According to r2SCAN+U, Sr2Pb2Cu2RuO8Cl (space group P4/mmm, #123) has a number of 6s electrons per lead atom in filled states of 1.8, an occupied Pb 6s band centre relative to the VBM of -5.90 eV, a number of 6p electrons per lead atom in filled states of 1.1, an occupied Pb 6p band centre relative to the VBM of -3.00 eV, a number of 3d electrons per copper atom in filled states of 9.2 and an occupied Cu 3d band centre relative to the VBM of -3.53 eV.
At the r2SCAN meta-GGA level, Y3Ag3Al8 (space group Immm) shows a number of 4d electrons per yttrium atom in filled states of 2.3, a normalized first moment of the occupied Y 4d projected density of states about E_F of -2.39 eV, a number of 4d electrons per silver atom in filled states of 9.7, a normalized first moment of the occupied Ag 4d projected density of states about E_F of -5.89 eV, a number of 3p electrons per aluminum atom in filled states of 2.3 and a normalized first moment of the occupied Al 3p projected density of states about E_F of -3.40 eV.
According to r2SCAN+rVV10, KBa4Sb3O (space group I4/mcm) has a number of 3p electrons per potassium atom in filled states of 6.0, an occupied K 3p band centre relative to the VBM of -14.37 eV, a number of 5p electrons per barium atom in filled states of 5.9, an occupied Ba 5p band centre relative to the VBM of -13.07 eV, a number of 5s electrons per antimony atom in filled states of 1.8 and an occupied Sb 5s band centre relative to the VBM of -7.92 eV.
According to r2SCAN meta-GGA, ScCo2Al (space group P4/mmm) has a number of 3d electrons per scandium atom in filled states of 2.1, a normalized first moment of the occupied Sc 3d projected density of states about E_F of -2.12 eV, a number of 3d electrons per cobalt atom in filled states of 8.0, a normalized first moment of the occupied Co 3d projected density of states about E_F of -1.68 eV, a number of 3p electrons per aluminum atom in filled states of 2.5 and a normalized first moment of the occupied Al 3p projected density of states about E_F of -3.14 eV.
According to r2SCAN+U, LiAc2CoO6 (space group I4/mmm) has a number of 3d electrons per cobalt atom in filled states of 6.7, an occupied Co 3d band centre relative to the VBM of -4.73 eV, a number of 6d electrons per actinium atom in filled states of 1.0, an occupied Ac 6d band centre relative to the VBM of -2.41 eV, a number of 5f electrons per actinium atom in filled states of 0.4 and an occupied Ac 5f band centre relative to the VBM of -2.09 eV.
At the r2SCAN meta-GGA level, La3Ru2Sn7 (space group Cmmm, #65) shows a number of 5s electrons per tin atom in filled states of 1.4, a normalized first moment of the occupied Sn 5s projected density of states about E_F of -7.42 eV, a number of 5p electrons per tin atom in filled states of 2.5 and a normalized first moment of the occupied Sn 5p projected density of states about E_F of -2.64 eV.
At the r2SCAN+rVV10 level, Y4Sb3Se (space group Cmmm) shows a number of 4p electrons per selenium atom in filled states of 4.7 and a normalized first moment of the occupied Se 4p projected density of states about E_F of -4.70 eV.
At the r2SCAN meta-GGA level, Pd4Pt4Te (space group I4/mmm) shows a number of 4d electrons per palladium atom in filled states of 9.3, a normalized first moment of the occupied Pd 4d projected density of states about E_F of -2.80 eV, a number of 5d electrons per platinum atom in filled states of 9.0, a normalized first moment of the occupied Pt 5d projected density of states about E_F of -3.08 eV, a number of 5s electrons per tellurium atom in filled states of 1.8 and a normalized first moment of the occupied Te 5s projected density of states about E_F of -12.51 eV.
According to r2SCAN+rVV10, C15H14BrN2O3V (space group Pc, #7) has a number of 2p electrons per carbon atom in filled states of 2.8, an occupied C 2p band centre relative to the VBM of -4.89 eV, a number of 2p electrons per oxygen atom in filled states of 4.7, an occupied O 2p band centre relative to the VBM of -2.70 eV, a number of 4p electrons per bromine atom in filled states of 5.0 and an occupied Br 4p band centre relative to the VBM of -2.50 eV.
According to r2SCAN+U, FePtGaO6 (space group P-31c, #163) has a number of 4p electrons per gallium atom in filled states of 0.6, an occupied Ga 4p band centre relative to the VBM of -4.47 eV, a number of 2p electrons per oxygen atom in filled states of 4.9 and an occupied O 2p band centre relative to the VBM of -3.16 eV.
At the r2SCAN+rVV10 level, PdTeI (space group P42/mmc, #131) shows a number of 5p electrons per iodine atom in filled states of 5.2 and a normalized first moment of the occupied I 5p projected density of states about E_F of -3.01 eV.
At the r2SCAN meta-GGA level, PdAu2Sn2Sb2 (space group C2/m, #12) shows a number of 4d electrons per palladium atom in filled states of 9.3, a normalized first moment of the occupied Pd 4d projected density of states about E_F of -3.71 eV, a number of 5d electrons per gold atom in filled states of 9.6, a normalized first moment of the occupied Au 5d projected density of states about E_F of -5.25 eV, a number of 5s electrons per tin atom in filled states of 1.7 and a normalized first moment of the occupied Sn 5s projected density of states about E_F of -7.14 eV.
According to r2SCAN meta-GGA, Mg5Au3 (space group I4/mcm) has a number of 5d electrons per gold atom in filled states of 9.8 and a normalized first moment of the occupied Au 5d projected density of states about E_F of -5.12 eV.
According to r2SCAN meta-GGA, Th2RuIr3Si4 (space group P-4m2, #115) has a number of 5d electrons per iridium atom in filled states of 8.0, a normalized first moment of the occupied Ir 5d projected density of states about E_F of -3.43 eV, a number of 3p electrons per silicon atom in filled states of 2.7 and a normalized first moment of the occupied Si 3p projected density of states about E_F of -3.97 eV.
According to r2SCAN+U, Cu3B7O13Br (space group F-43c, #219) has a number of 4p electrons per bromine atom in filled states of 5.7 and an occupied Br 4p band centre relative to the VBM of -0.68 eV.
At the r2SCAN meta-GGA level, SrCa3IrO6 (space group C2, #5) shows a number of 5d electrons per iridium atom in filled states of 6.7, an occupied Ir 5d band centre relative to the VBM of -3.67 eV, a number of 2p electrons per oxygen atom in filled states of 5.2 and an occupied O 2p band centre relative to the VBM of -3.45 eV.
According to r2SCAN meta-GGA, TbWO4Br (space group P-1, #2) has a number of 5d electrons per terbium atom in filled states of 1.2, an occupied Tb 5d band centre relative to the VBM of -3.90 eV, a number of 5d electrons per tungsten atom in filled states of 3.1, an occupied W 5d band centre relative to the VBM of -5.26 eV, a number of 2p electrons per oxygen atom in filled states of 4.8 and an occupied O 2p band centre relative to the VBM of -3.75 eV.
According to r2SCAN meta-GGA, TiIr2Cu (space group P4/mmm, #123) has a number of 3d electrons per titanium atom in filled states of 2.8, a normalized first moment of the occupied Ti 3d projected density of states about E_F of -2.91 eV, a number of 5d electrons per iridium atom in filled states of 8.0, a normalized first moment of the occupied Ir 5d projected density of states about E_F of -3.13 eV, a number of 3d electrons per copper atom in filled states of 9.6 and a normalized first moment of the occupied Cu 3d projected density of states about E_F of -3.25 eV.
According to r2SCAN meta-GGA, Cu2AlGeS4 (space group I-42m) has a number of 3p electrons per sulfur atom in filled states of 4.7 and a normalized first moment of the occupied S 3p projected density of states about E_F of -4.65 eV.
According to r2SCAN+rVV10, C18H17BrOTi (space group P-1, #2) has a number of 2p electrons per oxygen atom in filled states of 4.5, an occupied O 2p band centre relative to the VBM of -4.95 eV, a number of 4p electrons per bromine atom in filled states of 5.6 and an occupied Br 4p band centre relative to the VBM of -1.15 eV.
According to r2SCAN meta-GGA, Rh3PtGa4 (space group I4/mmm, #139) has a number of 4d electrons per rhodium atom in filled states of 8.4, a normalized first moment of the occupied Rh 4d projected density of states about E_F of -3.08 eV, a number of 5d electrons per platinum atom in filled states of 9.0, a normalized first moment of the occupied Pt 5d projected density of states about E_F of -4.39 eV, a number of 4s electrons per gallium atom in filled states of 1.0 and a normalized first moment of the occupied Ga 4s projected density of states about E_F of -8.27 eV.
According to r2SCAN meta-GGA, Zr4CSb2P (space group P-3m1, #164) has a number of 4d electrons per zirconium atom in filled states of 3.1, a number of 2p electrons per carbon atom in filled states of 3.3, a normalized first moment of the occupied C 2p projected density of states about E_F of -2.84 eV, a number of 5s electrons per antimony atom in filled states of 1.5, a normalized first moment of the occupied Sb 5s projected density of states about E_F of -9.54 eV and a number of 5p electrons per antimony atom in filled states of 3.6.
According to r2SCAN meta-GGA, ordered Ba0.7Ca0.3 (space group Amm2, #38) has a number of 5p electrons per barium atom in filled states of 6.0 and a normalized first moment of the occupied Ba 5p projected density of states about E_F of -14.73 eV.
At the r2SCAN meta-GGA level, Zr2Ti3In3 (space group Immm) shows a number of 4d electrons per zirconium atom in filled states of 3.2, a normalized first moment of the occupied Zr 4d projected density of states about E_F of -1.43 eV, a number of 3d electrons per titanium atom in filled states of 2.8, a normalized first moment of the occupied Ti 3d projected density of states about E_F of -1.44 eV, a number of 5s electrons per indium atom in filled states of 1.1 and a normalized first moment of the occupied In 5s projected density of states about E_F of -6.20 eV.
According to r2SCAN meta-GGA, silicon diphosphate (space group P21/c, #14) has a number of 3p electrons per silicon atom in filled states of 1.0, an occupied Si 3p band centre relative to the VBM of -7.40 eV, a number of 3p electrons per phosphorus atom in filled states of 1.1, an occupied P 3p band centre relative to the VBM of -6.47 eV, a number of 2p electrons per oxygen atom in filled states of 5.0 and an occupied O 2p band centre relative to the VBM of -3.56 eV.
At the r2SCAN meta-GGA level, La3Pt4Al2 (space group C2/m, #12) shows a number of 3p electrons per aluminum atom in filled states of 2.1 and a normalized first moment of the occupied Al 3p projected density of states about E_F of -3.13 eV.
At the r2SCAN meta-GGA level, Pd13S2 (space group P-1) shows a number of 4d electrons per palladium atom in filled states of 9.3, a normalized first moment of the occupied Pd 4d projected density of states about E_F of -2.65 eV, a number of 3p electrons per sulfur atom in filled states of 4.0 and a normalized first moment of the occupied S 3p projected density of states about E_F of -7.10 eV.
According to r2SCAN meta-GGA, Zr3RhPt2Zn3 (space group P-62m, #189) has a number of 4d electrons per zirconium atom in filled states of 3.2, a normalized first moment of the occupied Zr 4d projected density of states about E_F of -2.56 eV, a number of 4d electrons per rhodium atom in filled states of 8.6, a normalized first moment of the occupied Rh 4d projected density of states about E_F of -2.60 eV, a number of 5d electrons per platinum atom in filled states of 8.9 and a normalized first moment of the occupied Pt 5d projected density of states about E_F of -4.09 eV.
According to r2SCAN meta-GGA, YMnGe (space group P4/nmm, #129) has a number of 4p electrons per germanium atom in filled states of 3.5 and a normalized first moment of the occupied Ge 4p projected density of states about E_F of -2.84 eV.
At the r2SCAN+U level, CsPuIrO6 (space group C2/m, #12) shows a number of 5p electrons per cesium atom in filled states of 5.9, a normalized first moment of the occupied Cs 5p projected density of states about E_F of -7.50 eV, a number of 6d electrons per plutonium atom in filled states of 1.5, a normalized first moment of the occupied Pu 6d projected density of states about E_F of -4.22 eV, a number of 5f electrons per plutonium atom in filled states of 4.8 and a normalized first moment of the occupied Pu 5f projected density of states about E_F of -2.02 eV.
At the r2SCAN+rVV10 level, C3H10NO5P (space group P21/c, #14) shows a number of 2p electrons per carbon atom in filled states of 2.6, an occupied C 2p band centre relative to the VBM of -4.80 eV, a number of 1s electrons per hydrogen atom in filled states of 0.6, an occupied H 1s band centre relative to the VBM of -5.51 eV, a number of 3p electrons per phosphorus atom in filled states of 1.7 and an occupied P 3p band centre relative to the VBM of -4.64 eV.
At the r2SCAN meta-GGA level, YAl6Si18O2N30 (space group P1, #1) shows a number of 4d electrons per yttrium atom in filled states of 1.3, an occupied Y 4d band centre relative to the VBM of -3.36 eV, a number of 3p electrons per aluminum atom in filled states of 0.8, an occupied Al 3p band centre relative to the VBM of -3.99 eV, a number of 3p electrons per silicon atom in filled states of 1.1 and an occupied Si 3p band centre relative to the VBM of -5.17 eV.